r2SCAN run on Ga2AlCrS6 (C2/c) finished: electron density of states mass = 4.3 m_e, effective density of conduction states at 300 K = 2.2e+20 per cm³, distance to the next conduction band of its spin = 0.00 eV, hole mass = 1.3 m_e, hole density of states mass = 3.1 m_e, effective density of valence states at 300 K = 1.4e+20 per cm³